titanium disilicide (010) [Fddd]/hexagonal perovskite Ba$_{5}$Ta$_{4}$O$_{15}$ (0001) interface
functional: r2SCAN+rVV10
remark: this method failed a lab check: work of separation
interfacial work of separation: 0.83 J m⁻²